Calculated properties

NiH₃IO₆·6H₂O in No. 7 was studied in r2SCAN+rVV10, where its effective density of valence states at 300 K equals 1.4e+21 per cm³, its distance to the next valence band of its spin equals 0.00 eV and its distance to the valence top of the other spin equals 0.30 eV.
Within r2SCAN+rVV10, TlPuSiS₄ in No. 2 is found to have an effective density of valence states at 300 K of 9e+20 per cm³, a distance to the next valence band of its spin of 0.00 eV and a distance to the valence top of the other spin of 1.05 eV.
Within r2SCAN+U, Co₂InSnO₆ in No. 146 is found to have an effective density of valence states at 300 K of 4.2e+20 per cm³, a distance to the next valence band of its spin of 0.13 eV and a distance to the valence top of the other spin of 0.05 eV.
CsV(SO₄)₂ in No. 147 was studied in r2SCAN+U, where its effective density of valence states at 300 K equals 5.9e+20 per cm³, its distance to the next valence band of its spin equals 0.09 eV and its distance to the valence top of the other spin equals 1.56 eV.
MgV₃O(PO₄)₃ in No. 11 was studied in r2SCAN+U, where its effective density of valence states at 300 K equals 3e+20 per cm³, its distance to the next valence band of its spin equals 0.19 eV and its distance to the valence top of the other spin equals 0.25 eV.
Y₃CmV₄O₁₆ in No. 21 was studied in DFT (r2SCAN), where its effective density of valence states at 300 K equals 8.9e+20 per cm³, its distance to the next valence band of its spin equals 0.00 eV and its distance to the valence top of the other spin equals 0.80 eV.
Within r2SCAN+U, MnAmSbO₆ in No. 163 is found to have an effective density of valence states at 300 K of 4.6e+20 per cm³, a distance to the next valence band of its spin of 0.01 eV and a distance to the valence top of the other spin of 2.24 eV.
RbCuMnCl₅ in No. 15 was studied in r2SCAN+U+rVV10, where its effective density of valence states at 300 K equals 4.4e+19 per cm³, its distance to the next valence band of its spin equals 0.29 eV and its distance to the valence top of the other spin equals 0.82 eV.